DFT results

orthorhombic InAlSe$_{3}$ [Cmc2$_{1}$], at 600 kelvin
functional: r²SCAN+rVV10
median speed (heat carriers along the worst direction): 1.5 km/s
median lifetime (heat carriers along the worst direction): 32 ps

orthorhombic Zr$_{3}$PdPt$_{2}$Ga$_{2}$Al [Amm2]
functional: r2SCAN
reflectance (450 nm): 50 %
reflectance (550 nm): 58 %
reflectance (633 nm): 56 %
reflectance (650 nm): 55 %